DFT results

1. YInP2 (P4/mmm): r²SCAN cell volume 89.14 Å³, number of formula units Z 1, volume per atom 22.28 Å³
2. AlGa2PSe3 (Cm): GGA-PBEsol cell volume 322.0 Å³, number of atoms in the cell 14